Computed values

1. CaMg3Ga4 in P4/mmm: DFT-r2SCAN stiffness coefficient c11 85.0 GPa, stiffness coefficient c12 17.9 GPa, stiffness coefficient c13 44.4 GPa, stiffness coefficient c33 63.6 GPa, stiffness coefficient c44 25.5 GPa, stiffness coefficient c66 15.0 GPa
2. NpI3 (neptunium(III) iodide) in Cmcm: r2SCAN+rVV10 stiffness coefficient c11 51.6 GPa, stiffness coefficient c12 11.8 GPa, stiffness coefficient c13 18.8 GPa, stiffness coefficient c22 23.7 GPa, stiffness coefficient c23 7.9 GPa, stiffness coefficient c33 54.7 GPa
3. La3Pt4Zn7 in C2/m: DFT-r2SCAN stiffness coefficient c46 2.3 GPa
4. CsSiB3O7 in Pna21: DFT-r2SCAN stiffness coefficient c11 67.3 GPa, stiffness coefficient c12 18.4 GPa, stiffness coefficient c13 22.5 GPa, stiffness coefficient c22 26.7 GPa, stiffness coefficient c23 16.8 GPa, stiffness coefficient c33 126 GPa
5. YSc3Al8 in R3m: DFT-r2SCAN stiffness coefficient c11 190 GPa, stiffness coefficient c12 41.3 GPa, stiffness coefficient c13 45.1 GPa, stiffness coefficient c33 186 GPa, stiffness coefficient c44 78.4 GPa, stiffness coefficient c14 4.8 GPa
6. TaWSi4 in C2/m: DFT-r2SCAN stiffness coefficient c44 216 GPa, stiffness coefficient c55 194 GPa, stiffness coefficient c66 215 GPa, stiffness coefficient c15 1.0 GPa, stiffness coefficient c25 -16.7 GPa, stiffness coefficient c35 53.6 GPa
7. HfZr2NiCu2Al3 in Amm2: DFT-r2SCAN stiffness coefficient c11 195 GPa, stiffness coefficient c12 112 GPa, stiffness coefficient c13 109 GPa, stiffness coefficient c22 231 GPa, stiffness coefficient c23 82.6 GPa, stiffness coefficient c33 231 GPa
8. AgSnTeSe4 in Imma: r2SCAN+rVV10 stiffness coefficient c11 70.0 GPa, stiffness coefficient c12 52.9 GPa, stiffness coefficient c13 40.6 GPa, stiffness coefficient c22 94.4 GPa, stiffness coefficient c23 54.7 GPa, stiffness coefficient c33 33.0 GPa
9. Sr2ZnGeSi2 in P63/mmc: DFT-r2SCAN stiffness coefficient c11 100 GPa, stiffness coefficient c12 40.0 GPa, stiffness coefficient c13 39.2 GPa, stiffness coefficient c33 64.2 GPa, stiffness coefficient c44 40.8 GPa
10. Ba2SnTe5 in Pnma: r2SCAN+rVV10 stiffness coefficient c11 59.2 GPa, stiffness coefficient c12 16.6 GPa, stiffness coefficient c13 16.4 GPa, stiffness coefficient c22 71.4 GPa, stiffness coefficient c23 15.9 GPa, stiffness coefficient c33 47.6 GPa
11. Li4(OH)3Cl in P21/m: DFT-r2SCAN stiffness coefficient c11 55.0 GPa, stiffness coefficient c12 16.3 GPa, stiffness coefficient c13 18.3 GPa, stiffness coefficient c22 39.9 GPa, stiffness coefficient c23 14.3 GPa, stiffness coefficient c33 40.6 GPa
12. LiGaGeO4 in R-3: DFT-r2SCAN stiffness coefficient c15 3.2 GPa